Simulation summary

Sm2MnRu2RhSi4 [C222], double counting: fixed, kelvin: 600; PBEsol+DMFT at 600 K with a fixed double counting, paramagnetic (remark: 4f levels left out; 4f moments left out); calculated paramagnetic-phase band gap from dynamical mean-field theory 0.0 eV; DMFT persistent local moment 2.4 Bohr magnetons; instantaneous on-site magnetic moment m_inst (DMFT) 2.88 Bohr magnetons
tetragonal Sr2TiVO6 [#123], double counting: following, kelvin: 600; PBEsol+DMFT at 600 K, paramagnetic; calculated paramagnetic-phase band gap from dynamical mean-field theory 0.0 eV; mass enhancement m*/m from DFT+DMFT 1.9; Sommerfeld coefficient γ per formula unit from DMFT 19.5 mJ/(mol K²); largest long-lived local moment of the paramagnet along a single axis from dynamical mean-field theory 0.6 Bohr magnetons; largest DMFT instantaneous on-site magnetic moment (z component) 1.58 Bohr magnetons